CFLaN2 (Cmcm, orthorhombic) | HSE | magnetic moment 0.00 μB/formula unit
MnIrCoSi (Imm2) | r²SCAN (remark: another spin order may be lower) | total spin moment per formula unit 5.0 μB
intermetallic YScSn (I4/mmm, tetragonal) | GGA-PBEsol (remark: the magnetic order is undecided) | net moment 0.27 μB/formula unit
Ba4HfO12RuSn2 (R-3m, rhombohedral) | BEEF-vdW (remark: another spin order may be lower) | net magnetic moment 2.0 μB per formula unit
ClFeHO (Pmc2_1, orthorhombic) | GGA-PBE | magnetic moment 0.00 μB per formula unit
indium tin bromide (InSn2Br5) (I4/mcm, tetragonal) | r²SCAN+rVV10 | net magnetic moment 0.00 μB/formula unit
manganese ruthenium oxide (MnRuO3) (R-3, rhombohedral) | HSE | net magnetic moment 3.0 μB per formula unit
TlSbSe2 (Amm2) | r²SCAN+rVV10 | total spin moment 0.00 μB per formula unit
cobalt niobium sulfide (Co8NbS8) (Fm-3m, cubic) | GGA-PBEsol | net magnetic moment 0.00 μB/formula unit
H2OSr (P4/nmm, tetragonal) | r²SCAN | total magnetic moment 0.00 μB/formula unit
Ag7CuMnGa7O8S8 (P1) | r²SCAN | magnetic moment per formula unit 0.00 μB
intermetallic W2Mo5Co (Pmmm, orthorhombic) | GGA-PBEsol (remark: another spin order may be lower) | total spin moment 1.54 μB per formula unit
In4Sb2S9 (P21/m) | r²SCAN | net magnetic moment per f.u. 0.00 μ_B
osmium rhodium phosphide (OsRh5P3) (I-4m2, tetragonal) | r²SCAN | magnetic moment per formula unit 0.00 μB
KMnOSe (P4/nmm, tetragonal) | r²SCAN (remark: not the ground state) | total magnetic moment 4.0 μB/formula unit
Nd2Fe15Al2 (R-3m) | r²SCAN (remark: 4f moments left out) | total magnetic moment 37.11 μB per formula unit
BiPtO4 (C2/m) | r²SCAN+rVV10 | total magnetic moment 0.00 μB/formula unit
rutile F2Mn (P4_2/mnm, tetragonal) | GGA-PBEsol (remark: not the ground state) | magnetic moment per formula unit 5.00 μB
intermetallic MgHfBi (P4/nmm, tetragonal) | r²SCAN | magnetic moment 0.00 μB/formula unit
Ni3Ta2S8 (Fmmm) | GGA-PBE | total spin moment per formula unit 0.00 μB
Br2FGd (P6_3/mmc, hexagonal) | r²SCAN+rVV10 | net magnetic moment per f.u. 7.0 μ_B
manganese iron silicide (Mn2FeSi) (P4/mmm, tetragonal) | DFT-LDA (remark: another spin order may be lower) | total magnetic moment 5.31 μB/formula unit
barium europium niobium oxide (Ba3EuNb2O9) (P-3m1, trigonal) | r²SCAN | net moment 7.00 μB/formula unit
lutetium zirconium oxide (Lu2Zr5O13) (I-4m2, tetragonal) | r²SCAN+rVV10 | magnetic moment 0.00 μB/formula unit